Calculated properties

With r²SCAN, we obtain for cubic intermetallic Nb3Rh (space group Fm-3m, no. 225) a reflectance (450 nm) of 68 %, a reflectance (550 nm) of 73 %, a reflectance (633 nm) of 73 % and a reflectance (650 nm) of 73 %.